Sc4Pd2InGa in R-3m | r2SCAN | interband ε2 (3 eV): 9.2 | interband ε2 (5 eV): 13
monoclinic TaV2Mo8 in C2/m, monoclinic | r2SCAN | interband ε2 (0.5 eV): 59 | interband ε2 (0.75 eV): 43 | interband ε2 (1 eV): 43 | interband ε2 (1.25 eV): 41 | interband ε2 (1.5 eV): 34 | interband ε2 (2 eV): 27
rhombohedral Sc3Pd4 in R-3, rhombohedral | r2SCAN | interband ε2 (3 eV): 11 | interband ε2 (5 eV): 11
hexagonal MnRhGe in P-62m, hexagonal | r2SCAN | interband ε2 (3 eV): 19 | interband ε2 (5 eV): 8.1
orthorhombic MoNi2B4 in Immm, orthorhombic | r2SCAN | interband ε2 (3 eV): 15 | interband ε2 (5 eV): 11
orthorhombic Sc3Cu2Ga3 in Cmcm, orthorhombic | r2SCAN | interband ε2 (3 eV): 10 | interband ε2 (5 eV): 9.4
orthorhombic LaIn4 in Imma, orthorhombic | r2SCAN | interband ε2 (3 eV): 12 | interband ε2 (5 eV): 5.7
hexagonal Pd6Ge2Si in P-62m, hexagonal | r2SCAN | interband ε2 (3 eV): 13 | interband ε2 (5 eV): 7.8